Simulation summary

Crystal; Space group; System; Method; Remark; Result
2H-SnS2; -; -1% biaxial strain in the (0001) plane; r2SCAN+D3(BJ); -; "energy relative to the unstrained cell 2.645 meV/atom; mean in-plane stress, positive in tension -1.711 GPa"
Pt; -; -0.8% uniaxial strain along [110]; EAM (force field); -; "energy relative to the unstrained cell 0.330 meV/atom; uniaxial stress, positive in tension -0.893 GPa"
alpha-Ti; P63/mmc, No. 194; -2.4% biaxial strain in the (0001) plane, other dimensions held; MEAM (force field); -; "energy relative to the unstrained cell 17.01 meV/atom; mean in-plane stress, positive in tension -6.842 GPa"
AlAs (aluminum arsenide); -; -4.5% biaxial strain in the (110) plane; GGA-PBE; -; "energy relative to the unstrained cell 43.81 meV/atom; mean in-plane stress, positive in tension -6.750 GPa"
Ag; -; -1.5% biaxial strain in the (001) plane; PBEsol+SOC; doubtful: the k-mesh, or the interpolation on it, may be too coarse; "energy relative to the unstrained cell 1.754 meV/atom; mean in-plane stress, positive in tension -1.403 GPa"
zinc-blende CdS; -; +4.5% biaxial strain in the (001) plane; Stillinger-Weber (force field); -; "energy relative to the unstrained cell 34.09 meV/atom; mean in-plane stress, positive in tension 4.601 GPa"
cubic antiperovskite Ca3NSb; -; +3.6% uniaxial strain along [001], other dimensions held; PBE+D3; -; "energy relative to the unstrained cell 11.10 meV/atom; uniaxial stress, positive in tension 4.136 GPa"
AuCu3Sn4 intermetallic; P2/m, No. 10; +1.6% biaxial strain in the (001) plane, other dimensions held; SevenNet-0 (machine-learned potential); -; "energy relative to the unstrained cell 5.441 meV/atom; mean in-plane stress, positive in tension 2.497 GPa"
zinc-blende BP; F-43m; +1.5% biaxial strain in the (001) plane; WC; -; "energy relative to the unstrained cell 6.058 meV/atom; mean in-plane stress, positive in tension 5.346 GPa"
Al2NP; R3m, No. 160; -2.4% biaxial strain in the (0001) plane; r2SCAN+rVV10; -; "energy relative to the unstrained cell 14.44 meV/atom; mean in-plane stress, positive in tension -6.314 GPa"
α-GeTe; R3m, No. 160; -2% biaxial strain in the (0001) plane; rSCAN; -; "energy relative to the unstrained cell 6.492 meV/atom; mean in-plane stress, positive in tension -1.849 GPa"
2H-ZnS; -; -3% biaxial strain in the (0001) plane, other dimensions held; GGA-PBEsol; doubtful; energy relative to the unstrained cell 24.05 meV/atom